Simulation summary

At the DFT-r2SCAN level, Ni2ThZr5 (Cm, monoclinic) shows a unit cell volume (Z = 2) of 335.0 Å³ and a volume per atom of 20.94 Å³.
At the DFT-r2SCAN level, MoN4Sc4 (P4/nmm, tetragonal) shows a unit-cell volume (36 atoms) of 429.1 Å³.
According to GFN1-xTB (tight binding), Ga3PAs2 (Cmc21) has a volume of the unit cell (Z = 4) of 562.9 Å³.
According to PW91, L12 Pt3Zn (Pm-3m, cubic) has a conventional cell volume (4 atoms) of 60.77 Å³ and a volume per atom of 15.19 Å³.
At the DFT-r2SCAN level, Al5As2P2Sb (C2, monoclinic) shows a conventional cell volume of 460.8 Å³ and a number of formula units Z of 2.
At the rev-vdW-DF2 level, In2Mg2S3Te2 (P-3m1, trigonal) shows a volume of the conventional unit cell of 236.4 Å³ and a number of atoms in the cell of 9.
At the rev-vdW-DF2 level, GeIn4STe6 (P-3m1, trigonal) shows a unit-cell volume of 351.7 Å³, a number of atoms in the cell of 12 and a volume per atom of 29.31 Å³.
According to r²SCAN+rVV10, CoGe6La (P4/mmm, tetragonal) has a unit-cell volume of 152.2 Å³ and a number of atoms in the cell of 8.
According to r²SCAN+rVV10, C5H5CuIN3O2 (P21/c) has a unit-cell volume (68 atoms) of 775.2 Å³ and a volume per atom of 11.40 Å³.
According to r²SCAN+D4, S3O4F6 (P1) has a conventional cell volume of 193.0 Å³ and a number of formula units Z of 1.
At the DFT-PBE level, spinel MgO4Rh2 shows a cell volume of 641.2 Å³, a number of formula units Z of 8 and a volume per atom of 11.45 Å³.
At the r²SCAN+rVV10 level, Cs3H4Rb (I4/mmm, tetragonal) shows a unit cell volume of 480.6 Å³ and a number of atoms in the cell of 16.
According to PBE+D3(BJ), WS3 (P-421m) has a unit cell volume of 480.7 Å³ and a number of atoms in the cell of 16.
At the DFT-r2SCAN level, Ta4Zn3 (P6/mmm, hexagonal) shows a unit cell volume of 111.3 Å³, a number of formula units Z of 1 and a volume per atom of 15.90 Å³.
At the DFT-PBE level, Al2AsInP2 (P3m1, trigonal) shows a unit cell volume (Z = 1) of 140.9 Å³.
According to PBE+D3(BJ), matlockite-type SrFBr (P4/nmm) has a cell volume (6 atoms) of 132.2 Å³.
According to r²SCAN+rVV10, Al9AsBN9 (P3m1, trigonal) has a unit cell volume (20 atoms) of 214.6 Å³.
At the PET-OMat-S (machine-learned potential) level, Cr3Pt5 (P4/mmm, tetragonal) (remark: doubtful: it relaxed to a cell whose proportions differ from the given one's by over 8%) shows a cell volume V of 112.4 Å³ and a number of atoms in the cell of 8.
At the DFT-r2SCAN level, LaS4Th3 (C2/m, monoclinic) shows a volume of the unit cell (Z = 2) of 382.1 Å³.
According to PET-MAD-S 1.6 (machine-learned potential), AgAl2CuTe4 (C2, monoclinic) has a volume of the conventional unit cell of 464.7 Å³ and a number of formula units Z of 2.
According to DFT-PBEsol, IrNiZnZr (F-43m, cubic) has a conventional cell volume (16 atoms) of 235.5 Å³ and a volume per atom of 14.72 Å³.
According to PBE+D3(BJ), Ga2SeS (P-6m2) has a cell volume of 185.9 Å³ and a number of atoms in the cell of 8.
At the r²SCAN+rVV10 level, Cl2H6MnN2 (C2/m, monoclinic) shows a unit cell volume of 245.5 Å³ and a number of atoms in the cell of 22.
At the DFT-PBEsol level, NaCl-type cadmium(II) selenide shows a unit-cell volume of 177.8 Å³, a number of formula units Z of 4 and a volume per atom of 22.22 Å³.